DFT results

PET-MAD-S 1.6 (machine-learned potential) run on HgCdSeTe in R3m finished: volume of the unit cell (hexagonal axes) = 387.4 Å³, number of formula units Z = 3, volume per atom = 32.28 Å³